DFT results

SCAN+rVV10 run on Ti5Ru3 in P4/mmm finished: volume = 14.8 Å³/atom
r2SCAN+rVV10 run on V2TiHg2S6 in C2/m finished: sizes of spin moments (with spin-orbit coupling, Ti) = 0.17 μB, sizes of spin moments (with spin-orbit coupling, V) = 1.21 μB, net spin moment (with spin-orbit coupling) = 2.58 μB per formula unit
r2SCAN+rVV10 run on ZnYFrPo3 in Cmcm finished: mean Bader charge (Fr) = 0.76 e, mean Bader charge (Y) = 1.81 e, mean Bader charge (Zn) = 0.42 e, mean Bader charge (Po) = -1.00 e
r2SCAN+SOC run on (11-20) AlAg6 surface in R-3, t_film = 7.6 Å finished: density of states within about 0.2 eV of the Fermi level = 0.353 states/eV per atom
HSE run on KRb5I6 in C2/m finished: calculated least direct gap = 4.93 eV, calculated band gap with spin-orbit coupling = 4.59 eV, calculated least direct gap with spin-orbit coupling = 4.59 eV
r2SCAN+rVV10 run on 1T-SiTe2, +1.5% uniaxial deformation along [11-20] finished: density of states within about 0.2 eV of the Fermi level = 0.391 states/eV per atom, mean Fermi velocity = 5.117 10⁵ m/s
r2SCAN+U+rVV10 run on MnPbSrBr6 in P-31c finished: electron density of states mass = 1.1 m_e, effective density of conduction states at 300 K = 2.8e+19 per cm³, distance to the next conduction band of its spin = 0.27 eV, hole mass = 3.7 m_e, hole density of states mass = 4.5 m_e, effective density of valence states at 300 K = 2.4e+20 per cm³
r2SCAN+U run on VO2(M1) in P21/c, NSP calculation finished: calculated least direct gap = 0.80 eV
r2SCAN+U run on orthorhombic CoHoO3 finished: electron density of states mass = 3.1 m_e, effective density of conduction states at 300 K = 1.4e+20 per cm³, distance to the next conduction band = 0.00 eV, hole mass = 6.1 m_e, hole density of states mass = 21 m_e, effective density of valence states at 300 K = 2.5e+21 per cm³
r2SCAN+rVV10 with HSE06 band edges run on IrO2(100) [P42/mnm]/MoS2(0001) [P63/mmc] (remark: this method failed a lab check: a barrier's change between two metals on one substrate) finished: electron barrier = 1.25 eV, hole barrier = 0.195 eV
r²SCAN run on CaLaPt2 in Amm2 finished: quadrupole coupling size (La) = 8.46 MHz, highest NQR line (La) = 1.75 MHz
rSCAN run on RhMn3 in Pm-3m (remark: doubtful: a missing or small moment may come from starting with too little spin, or none) finished: volume = 11.3 Å³/atom
GGA-PBEsol run on TiZr2HfN4 in Pmm2 finished: volume = 11.1 Å³/atom
r2SCAN shifted to the HSE06 gap run on ZrRbCsO3 in C2/c finished: refractive index at 589 nm (along a) = 1.76, refractive index at 589 nm (perpendicular to the ab plane) = 1.82, refractive index at 589 nm (along b) = 1.83
r2SCAN+rVV10 with HSE06 band edges run on Si3Ge(110) [P-4m2] [diamond structure (100)]/SrN2O6(100) [Pa-3] stack finished: valence offset (film less substrate) = 4.62 eV, conduction offset (film less substrate) = -0.333 eV
r²SCAN run on MoTa4 in I4/m finished: colour CIELAB (L*) = 76, colour CIELAB (a*) = 1, colour CIELAB (b*) = 2, colour CIELAB (C*) = 2